Computed values

formula & symmetry & theory & result \\
\hline
LaPdGe$_{2}$Si & I4mm & r2SCAN & unit cell volume 195.7 Å³; number of atoms in the cell 10 \\
BiP5 & P21/m & r²SCAN+rVV10 & volume of the unit cell (Z = 2) 260.6 Å³ \\
CaMg$_{3}$Ge$_{8}$O$_{20}$ & Pm & PBEsol & volume of the unit cell (Z = 1) 330.6 Å³; volume per atom 10.33 Å³ \\
NbSTe & Cm & r²SCAN+rVV10 & conventional cell volume (24 atoms) 571.8 Å³ \\
WSi3C4 & P3m1 & r2SCAN & unit-cell volume 175.3 Å³; number of atoms in the cell 16 \\
TaAu$_{3}$ & P4/mmm & PET-MAD-S 1.6 (machine-learned potential) & volume of the conventional unit cell (Z = 1) 70.31 Å³ \\
NbPd$_{3}$ & Pmmn & BEEF-vdW & conventional cell volume (8 atoms) 127.1 Å³; volume per atom 15.89 Å³ \\
CaGeN$_{2}$ & P2$_{1}$2$_{1}$2$_{1}$ & r2SCAN & volume of the unit cell (16 atoms) 209.8 Å³ \\